* TaFeIrGa in F-43m: DFT (r2SCAN) average QTAIM charge of Ta 1.35 e, average QTAIM charge of Fe -0.06 e, average QTAIM charge of Ir -1.64 e, average QTAIM charge of Ga 0.35 e
* Mg2RhAl4Ge2 in I4/mmm: DFT (r2SCAN) shear modulus μ 45.1 GPa, elastic modulus (E) 115 GPa, transverse contraction ratio 0.28, density ρ 4.20 g/cm³, bulk modulus 86.8 GPa, universal anisotropy 0.15
* V2OF4 in C2/c: r2SCAN+U elastic tensor component C46 -18.6 GPa
* NASICON-type NaTi2(AsO4)3: DFT (r2SCAN) wavenumber of the most intense infrared band 792 1/cm, absolute infrared intensity of the most intense band 6013 km/mol, total intensity of the IR-active modes 24081 km/mol, highest polar LO phonon frequency 1041 1/cm
* ReCl3 in R-3m: r2SCAN+rVV10 (remark: without LO-TO splitting) maximum zone-center phonon frequency (no LO-TO splitting) 388 1/cm
* CaZnIn3 in I4mm: DFT (r2SCAN) average QTAIM charge of Ca 1.41 e, average QTAIM charge of Zn -0.43 e, average QTAIM charge of In -0.33 e
* Sr3Al3Ge2 in Cmcm: DFT (r2SCAN) imaginary part of the interband dielectric function at 0.5 eV 11, imaginary part of the interband dielectric function at 0.75 eV 19, imaginary part of the interband dielectric function at 1 eV 20, imaginary part of the interband dielectric function at 1.25 eV 18, imaginary part of the interband dielectric function at 1.5 eV 15, imaginary part of the interband dielectric function at 2 eV 15
* amorphous Co63Fe26B11: DFT (r2SCAN) (remark: a learned potential made the glass) density ρ 8.259 g/cm³, average number of nearest neighbors per atom 12.32, mean nearest-neighbour bond distance 2.473 Å, formation energy relative to the pure elements 0.048 eV per atom